DFT results

GaAs:Be ([Be] = 10^19.12 cm⁻³, growth temperature 1000 °C, anion share 0.38) by HSE (33% exact exchange) defect energies in mass action => log10 of the hole concentration in cm⁻³ 19.12, base-10 logarithm of the compensating charge per cubic centimeter 14.02
V3Te2 (space group I4/mmm) by r²SCAN => E_form -0.3 eV/atom
Na7LiGe4O12 (space group P2/m) by r²SCAN => E_form -1.9 eV/atom
lead selenide PbSe (space group Fm-3m), at the lattice parameters of BaSe by HSE06@PBE => calculated minimum direct band gap 1.197 eV [measured: unstrained PbSe (rocksalt, Fm-3m): smallest direct gap 0.29 eV (300 K)]
zinc telluride ZnTe (space group F-43m), +3% uniaxial strain parallel to [111] by GGA-PBE => calculated band gap 1.0 eV [measured: unstrained ZnTe (zincblende, F-43m): band gap 2.3 eV]
zinc beryllium chromium nitride Zn2BeCrN4 (space group I-4), compare: mixture by RPBE against the same mixture => energy above the competing-phase mixture (RPBE) 44 meV/atom
L12 Ir3Ti (space group Pm-3m) by GGA-PBE => net magnetic moment μ 0.0 μ_B/atom
thorium germanide ThGe2 (space group Cmcm) by r²SCAN => E_form -0.6 eV/atom
thallium lanthanum molybdenum oxide TlLaMo2O8 (space group I-4) by r²SCAN => V/N 15 Å³ per atom
Sc-Pt-Al compound Sc3Pt4Al4 (space group Immm) by GGA-PBE => V/N 18 Å³ per atom
LiLuO2 (space group Fd-3m) by r²SCAN => net magnetic moment μ 0.0 μ_B/atom
AsB2TcZr4 (space group Amm2) by r²SCAN => V/N 16 Å³ per atom
radium lead fluoride RaPb2F6 (space group Immm) by r²SCAN+rVV10 => density ρ 7.57 g/cm^3, energy above the convex hull of competing phases 21 meV/atom, crystal binding energy relative to isolated atoms 4.54 eV/atom
cesium potassium lanthanum chloride Cs2KLaCl6 (space group Fm-3m) by r²SCAN+rVV10 => density ρ 2.97 g/cm^3, energy above the convex hull of competing phases 52 meV/atom, crystal binding energy relative to isolated atoms 3.98 eV/atom
yttrium lutetium platinum antimonide YLuPt2Sb2 (space group P-4m2) by PET-OMAD-S (machine-learned potential) => isotropic aggregate VS 2.205 km/s, Debye temperature (elastic) 257.8 K
AlB2P3 (space group P3m1), -1% uniaxial strain along [0001] by GLLB-SC => hole conductivity effective mass (directional harmonic mean) 0.380 m_e
Nb3Ir (space group Pm-3n) by GGA-PBEsol => compression modulus 241 GPa
Hf-Mo compound HfMo (space group Pm-3m) by GGA-PBE => density ρ 12.40 g/cm^3, crystal binding energy relative to isolated atoms 6.32 eV/atom, electronic density of states at the Fermi level N(EF) 1.92 per eV per atom
bcc Sn (space group Im-3m) by revPBE (remark: doubtful: it includes the strain energy of another functional's geometry) => relative energy ΔE (β-Sn structure = 0) 32.93 meV/atom
rock-salt CW by r²SCAN+rVV10 => density ρ 15.73 g/cm^3, crystal binding energy relative to isolated atoms 7.76 eV/atom, electronic density of states at the Fermi level N(EF) 0.49 per eV per atom [measured: CW (P-6m2): density 15.8 g/cm³ (297 K, approximate), cohesive energy 376 kcal/mol]
indium gallium sulfide InGaS2 (space group P63mc) by PBE+D3(BJ) => E_form -0.6 eV/atom
CaZn2As2 (space group P-3m1) by HSE => calculated band gap 1.2 eV
calcium rhenium oxide CaRe2O8 (space group P4/nnc) by HSE06, on the structure from r²SCAN, of the electrons alone, at long wavelengths => HSE06 refractive index 1.600, HSE06-calculated refractive-index anisotropy Δn 0.023
Br6Cs2Sb (space group Fm-3m) by r²SCAN+rVV10 => calculated band gap 0.0 eV
La-Pt-Sn compound LaPt4Sn12 (space group Im-3) by r²SCAN => density ρ 9.21 g/cm^3, energy above the convex hull of competing phases 1 meV/atom, crystal binding energy relative to isolated atoms 4.32 eV/atom, electronic density of states at the Fermi level N(EF) 0.51 per eV per atom
MgZnO2 (space group P4/mmm), -1.2% biaxial strain in the (001) plane by PET-OMat-S (machine-learned potential) => elastic strain energy 2.281 meV/atom, mean in-plane stress σ∥ (positive = tensile) -3.144 GPa
CaMnCu3Ge3 (space group P4/nmm) by r²SCAN+rVV10 => density ρ 6.48 g/cm^3, energy above the convex hull of competing phases 27 meV/atom, crystal binding energy relative to isolated atoms 4.07 eV/atom, electronic density of states at the Fermi level N(EF) 0.29 per eV per atom
lithium indium tungsten oxide LiInW2O8 (space group C2/c) by r²SCAN => density ρ 7.41 g/cm^3, energy above the convex hull of competing phases -37 meV/atom, crystal binding energy relative to isolated atoms 5.84 eV/atom [measured: density 7.31 g/cm³ (single crystal)]
D022 TaAl3 (space group I4/mmm), -2.4% biaxial strain in the (110) plane by GGA-PBEsol => D(E) averaged from about 0.2 eV below to about 0.2 eV above EF 0.141 states/eV per atom, free-carrier plasma energy averaged over all directions 1.890 eV, direction-averaged resistivity scaling figure of merit (ρ0λ) 54.26 10⁻¹⁶ Ω m², elastic strain energy 20.89 meV/atom, mean in-plane stress σ∥ (positive = tensile) -9.406 GPa
zinc-blende SeZn (space group F-43m), -1% uniaxial strain parallel to [111] by Stillinger-Weber (force field) => elastic strain energy 0.548 meV/atom, stress along the uniaxial loading direction (positive for tension) -0.764 GPa
LiO3P (space group R3m) by PBE+D3 (remark: without LO-TO splitting) => top zone-centre optical mode 1217 cm-1
Ba–O pair in AlN by VASP (HSE06 on PBE+U geometries) => Et − Ev 1.365 eV, log10 of the hole-capture rate coefficient -11.1 cm³/s, radiative electron capture coefficient 2.54 10⁻¹³ cm³/s